rhombohedral ordered Sc₀.₅In₀.₅N in R3̄m, no. 166, (101̄0) biaxial strain, ε = -2.4%; PBEsol; strain normal to the (10-10) plane: 1.463 %